Computed values

r2SCAN gives tetragonal Au3Na5O2 in P4/mmm a unit cell volume of 184.5 Å³ and a number of formula units Z of 1.
r2SCAN gives orthorhombic PtPd4Mn in Cmmm a unit cell volume of 178.9 Å³, a number of formula units Z of 2 and a volume per atom of 14.91 Å³.
PET-OMAD-S (machine-learned potential) gives LuCu2Si in Cmcm a unit cell volume (16 atoms) of 242.2 Å³.
EAM (force field) gives tetragonal NiWTi2 in P4/mmm (remark: doubtful: it relaxed to a cell whose proportions differ from the given one's by over 8%) a unit cell volume (4 atoms) of 62.37 Å³.
PET-MAD-S 1.6 (machine-learned potential) predicts that tetragonal Al12AuPtSr2 in I4/mmm has a unit cell volume (Z = 2) of 646.8 Å³ and a volume per atom of 20.21 Å³.
r2SCAN gives orthorhombic HfInAuF6 in Fmmm a unit cell volume of 1108 Å³, a number of atoms in the cell of 72 and a volume per atom of 15.39 Å³.
MEAM (force field) predicts that L12 Pt3Fe (remark: not the ground state) has a unit cell volume of 56.80 Å³ and a number of formula units Z of 1.
MACE-MPA-0 (machine-learned potential) gives rhombohedral Al4Ti in R-3m a unit cell volume (hexagonal axes) of 247.0 Å³, a number of atoms in the cell of 15 and a volume per atom of 16.47 Å³.